DFT results

Y₂NiGe₄ (Amm2)
functional: r²SCAN
field gradient Vzz (Ni): 1.72 ×10²¹ V/m²
field gradient's asymmetry (Ni): 0.16
quadrupole coupling size (Ni): 6.75 MHz
highest NQR line (Ni): 3.39 MHz

NiTaO₄ (P2/c)
functional: r2SCAN+U
hole mass (along b): 2.1 m_e
hole mass (at 17° from [101]): 3.0 m_e
hole mass (at 23° from a): 3.8 m_e

ordered Si₀.₅Ge₀.₅O₂ (P2₁), superlattice period 2 + 2
functional: HSE
mean electron effective mass: 0.55 electron masses

Sr₃MgCoO₆ (C2/c)
functional: r2SCAN+U
field gradient Vzz (Mg): -1.72 ×10²¹ V/m²
field gradient's asymmetry (Mg): 0.06
quadrupole coupling size (Mg): 8.30 MHz
highest NQR line (Mg): 2.49 MHz
field gradient Vzz (Co): 13.0 ×10²¹ V/m²
field gradient's asymmetry (Co): 0.97

Rb₃KCe₂Se₆ (C2/m)
functional: r2SCAN+rVV10
nearest neighbours (Ce–Se): 2.69 Å
nearest neighbours (K–Se): 3.21 Å
nearest neighbours (Rb–Se): 3.30 Å

Fr₂Li₂Hg₂TeSe₃ (C2)
functional: r²SCAN
formation energy: -0.99 eV per atom

BaCaCoN₂ (C2/m), temperature: 300 K
functional: r²SCAN
frequency below which heat is carried (50%): 46 cm-1
frequency below which heat is carried (90%): 108 cm-1

ordered AlP₀.₂₅As₀.₇₅ (Pm)
functional: GGA-PBEsol
static dielectric constant: 11.4

FrAgHgS₂ (I4̄m2)
functional: r²SCAN
lowest optical phonon at the zone centre (negative if imaginary): 14.11 cm⁻¹

L10 VPt
functional: r²SCAN
highest phonon frequency: 308 cm-1
mean phonon frequency: 173 cm-1
Debye temperature of the mean phonon frequency: 331 K
widest phonon gap: 0 cm-1
zero point energy: 32.1 meV/atom
isochoric specific heat at 298 K: 0.190 J/(g K)

Sr₂PtAlO₆ (P1̄)
functional: r²SCAN
states at the Fermi level per eV per atom of its element (Sr 4d): 0.069
states at the Fermi level per eV per atom of its element (Pt 5d): 1.53
states at the Fermi level per eV per atom of its element (Al 3p): 0.009
states at the Fermi level per eV per atom of its element (O 2p): 0.53

KBa₂SbO₅ (Immm), constrained to the KBa₂BiO₅ lattice
functional: r²SCAN
lowest optical phonon at the zone centre (negative if imaginary): -32.89 cm⁻¹
mean electronic relative permittivity: 3.524
long-wavelength refractive index (mean over directions): 1.877

MnAl2Sb2(PO4)6 (R-3)
functional: r2SCAN+U
effective density of valence states at 300 K: 4.9e+20 per cm³
distance to the next valence band of its spin: 0.00 eV
distance to the valence top of the other spin: 0.32 eV

La₂AuAgSi₂ (P6̄m2)
functional: SevenNet-0 (machine-learned potential)
remark: without LO-TO splitting
highest zone-center phonon frequency: 257 cm⁻¹

Cd₂GeSiN₄ (I4̄)
functional: MACE-MPA-0+D3(BJ) (machine-learned potential)
lowest optical phonon at the zone centre (negative if imaginary): 105.0 cm⁻¹

Mn₂FeSi (F4̄3m)
functional: r²SCAN
absorption of a small sphere in water (400 to 700 nm): 8.8 μm²/μm³
absorption of a small sphere in water (700 to 1350 nm): 2.8 μm²/μm³

TlTeF₅ (Pnma)
functional: G0W0@r2SCAN
calculated excess of the least direct gap over the band gap by G0W0, before the exciton: 0.49 eV

Ba₂BiInS₅ (Cmc2₁), small electron polaron
functional: r2SCAN+rVV10
remark: no self-trapped carrier was found
trapping energy: 0.00 eV

AgTeO₃ (P2₁/c)
functional: r²SCAN
bulk modulus: 70 GPa

La5ON4 (Immm)
functional: r²SCAN
resistivity times mean free path along worst axis: 39.2 ×10⁻¹⁶ Ω m²

ScNi₄Au (F4̄3m), +1.2% strain applied along the [111] axis
functional: PET-MAD-S 1.6 (machine-learned potential)
lowest optical phonon at the zone centre (negative if imaginary): 114.3 cm⁻¹

RuSi2 (P4/mmm)
functional: LDA
lowest optical phonon at the zone centre (negative if imaginary): 215.1 cm⁻¹

cubic GaP, O-on-P substitution neighboring a S-on-P substitution
functional: HSE
remark: the host may rearrange around O_P–S_P(0)
binding energy (positive if they attract) (O_P(-1) + S_P(+1) → O_P–S_P(0)): 0.98 eV

Mg₂VO₃ (C2/m)
functional: CHGNet 0.3.0 (machine-learned potential)
remark: doubtful
volume: 10.0 Å³ per atom

HfTi2PdNi3P4 (Pm), +2% biaxial strain in the (001) plane
functional: HSE
calculated band gap: 0.00 eV

δ-Ni₂Si(001) on top of monoclinic BaBiO₃(111)
functional: r2SCAN+rVV10 with HSE06 band edges
remark: this method failed a lab check: a barrier's change between two metals on one substrate
electron barrier: 0.0577 eV
hole barrier: 0.530 eV

Sc4SiGeS2 (I-4m2)
functional: HSEsol
calculated band gap: 0.00 eV

Y8W11O46 (P2)
functional: r2SCAN+U
remark: the magnetic order is undecided
net magnetic moment: 0.03 μB per atom

AlB2-type TaB₂ (P6/mmm), dilute Al dopant
functional: r²SCAN
remark: it replaces Ta
heat of solution at saturation: 0.78 eV
change of volume: -1.9 Å³ per solute atom
strongest binding with a neighbouring vacancy: -0.09 eV

PtSi3As2 (P1), N on As's site, site 1a at 0.94 0.56 0.59, in the growth that favours it most
functional: r2SCAN with HSE06 band edges
formation energy with Fermi level in mid gap: 1.80 eV

FeMo2Mn (F-43m)
functional: MACE-MPA-0 (machine-learned potential)
formation energy: 0.12 eV per atom

Ba₄In₅Bi₆ (Cmc2₁)
functional: r2SCAN+rVV10
mean Bader basin volume (Ba): 30.8 Å³
mean Bader basin volume (In): 31.2 Å³
mean Bader basin volume (Bi): 44.7 Å³